KBTiO4 (I-4) | PET-OMat-S (machine-learned potential) | volume of the conventional unit cell: 212.7 Å³ | number of formula units Z: 2 | volume per atom: 15.19 Å³
pyrochlore lutetium hafnate | SevenNet-0 (machine-learned potential) | volume of the conventional unit cell: 1121 Å³ | number of formula units Z: 8 | volume per atom: 12.74 Å³
Ta4Zr4TeSe3 (I4mm) | HSE06+D3(BJ) | volume of the conventional unit cell: 465.6 Å³ | number of formula units Z: 2 | volume per atom: 19.40 Å³
Zn2CdMgO4 (I-42m) | r2SCAN meta-GGA | volume of the conventional unit cell: 204.3 Å³ | number of formula units Z: 2
InSc3B2N6 (Amm2) | PET-MAD-S 1.6 (machine-learned potential) | volume of the conventional unit cell (24 atoms): 261.5 Å³
BeLiSb (P6_3mc) | DFT (PBEsol) | volume of the conventional unit cell (Z = 2): 99.42 Å³
LiMnRuBr6 (C2) | r2SCAN+U+rVV10 | volume of the conventional unit cell: 456.3 Å³ | number of formula units Z: 2
Cd6ZnS7HCl (Pm) | r2SCAN+rVV10 | volume of the conventional unit cell: 376.2 Å³ | number of formula units Z: 1 | volume per atom: 23.51 Å³